{"compound": "HgRe₂O₈", "space_group": "P-3", "method": "r2SCAN+rVV10", "mean electron effective mass [electron masses]": 2.00}
{"compound": "Na2HgMnI6", "space_group": "R3", "method": "r2SCAN+U+rVV10", "mean electron effective mass [electron masses]": 3.60}
{"compound": "Pb₂SeBr₂", "space_group": "R-3m", "system": "-2.4% uniaxial strain along [1-100]", "method": "DFT-LDA", "mean electron effective mass [electron masses]": 0.26}
{"compound": "Na₂TiSe₃", "space_group": "P2₁/m", "method": "r2SCAN meta-GGA", "mean electron effective mass [electron masses]": 2.10}
{"compound": "CuIrSnS₄", "space_group": "Imma", "method": "DFT (PBEsol)", "mean electron effective mass [electron masses]": 0.43}
{"compound": "NaPrS₂", "space_group": "R-3m", "method": "r2SCAN meta-GGA", "mean electron effective mass [electron masses]": 0.55}
{"compound": "Cs3RbOs2O8", "space_group": "P-3m1", "method": "r2SCAN meta-GGA", "mean electron effective mass [electron masses]": 15.00}
{"compound": "Cs₂ZnRu(CN)₆", "space_group": "Fm-3m", "method": "r2SCAN meta-GGA", "mean electron effective mass [electron masses]": 4.40}
{"compound": "YSe2", "space_group": "Immm", "method": "r2SCAN+rVV10", "mean electron effective mass [electron masses]": 0.38}
{"compound": "ZrGeO₄", "space_group": "P4/nbm", "system": "-1% biaxial strain in the (001) plane", "method": "AK13", "mean electron effective mass [electron masses]": 1.32}
{"compound": "double perovskite LiLa₂TaO₆", "method": "r2SCAN meta-GGA", "mean electron effective mass [electron masses]": 2.90}
{"compound": "RbCuIrBr₆", "space_group": "C2", "method": "r2SCAN+rVV10", "mean electron effective mass [electron masses]": 9.70}
{"compound": "MgSc₂SeS₂Te", "space_group": "P1", "method": "mBJ", "mean electron effective mass [electron masses]": 1.66}
{"compound": "CaAl₂S₄", "space_group": "I422", "system": "-1.6% uniaxial strain along [100]", "method": "DFT-LDA", "mean electron effective mass [electron masses]": 0.47}
{"compound": "K2ScCrS4", "space_group": "P2/m", "method": "r2SCAN meta-GGA", "mean electron effective mass [electron masses]": 1.30}
{"compound": "SnGeSi4N8", "space_group": "Pm", "method": "r2SCAN+rVV10", "mean electron effective mass [electron masses]": 0.42}
{"compound": "MgCd₆ZnS₈", "space_group": "P-42m", "method": "GLLB-SC", "mean electron effective mass [electron masses]": 0.20}
{"compound": "Cs₂KYNb₂O₈", "space_group": "P3m1", "method": "DFT-LDA", "mean electron effective mass [electron masses]": 0.93}
{"compound": "NaHg₂AcF₈", "space_group": "P2/m", "method": "r2SCAN meta-GGA", "mean electron effective mass [electron masses]": 0.56}
{"compound": "Mg₂Cd₃STe₄", "space_group": "R3m", "method": "DFT (PBEsol)", "mean electron effective mass [electron masses]": 0.11}
{"compound": "Mg₄Cd₃Hg₃S₂Se₈", "space_group": "Pm", "method": "DFT (PBEsol)", "mean electron effective mass [electron masses]": 0.06}
{"compound": "Fr₂Mg₂Te₃", "space_group": "C2/m", "method": "r2SCAN+rVV10", "mean electron effective mass [electron masses]": 0.24}
{"compound": "LuSbI₆", "space_group": "C2", "method": "TPSS", "mean electron effective mass [electron masses]": 1.06}
{"compound": "C₂₀H₁₉F", "space_group": "P-1", "method": "r2SCAN+rVV10", "mean electron effective mass [electron masses]": 2.20}